DFT results

| Compound | Symmetry | Functional | Absorption of a small sphere in water (400 to 700 nm) [μm²/μm³] | Absorption of a small sphere in water (700 to 1350 nm) [μm²/μm³] |
|---|---|---|---|---|
| Nb12In3Ga | Pmmm | r²SCAN | 11 | 4.6 |
| SrAg2Au | #160 | r²SCAN | 36 | 5.2 |
| GdMgPd | P-62m | r²SCAN | 25 | 5.5 |
| ScAuAl2 | #123 | r²SCAN | 17 | 5.4 |